First-principles data

Q: What does r2SCAN give for ordered K0.2Li0.8Br in Cc?
A: The cohesive energy per atom is 3.13 eV atom⁻¹.

Task: estimate the r2SCAN result for Hf2La2N5Ta2 in R-3m.
Answer: cohesive energy per atom 7.00 eV atom⁻¹ and density of states at the Fermi level 0.292 per eV per atom

Task: estimate the r2SCAN result for Ge3Ni4P9 in P1 (without spin polarization).
Answer: cohesive energy per atom 4.09 eV atom⁻¹ and density of states at the Fermi level 0.35 per eV per atom